First-principles data

Q: What does PET-OMat-S+D3(BJ) (machine-learned potential) give for Cs2HgNa2P2 (R-3m)?
A: The conventional cell volume (hexagonal axes, Z = 3) is 731.3 Å³ and the volume per atom is 34.82 Å³.